r2SCAN+SOC predicts that CaO3Sn2 in Pnma, orthorhombic has an intrinsic carrier concentration at 900 K of 3.2e+15 per cm³.
r2SCAN+rVV10 predicts that Be2N3P in Imm2, orthorhombic has a computed direct band gap of 3.25 eV.
r2SCAN+rVV10 predicts that Bi17K15O32 in C2, monoclinic has a formation energy per atom of -1.48 eV atom⁻¹.
DFT-HSE06 predicts that substitutional carbon on the nitrogen site complexed with the nitrogen vacancy in zinc blende BN (remark: C_N–v_N can rearrange into a lower defect) has a (1+/2+) charge transition level above the VBM of 1.17 eV, a (1+/2+) charge transition level below the CBM of 4.63 eV, a (0/1+) charge transition level above the VBM of 1.41 eV, a (0/1+) charge transition level below the CBM of 4.38 eV, a (1-/0) charge transition level above the VBM of 5.30 eV and a (1-/0) charge transition level below the CBM of 0.49 eV.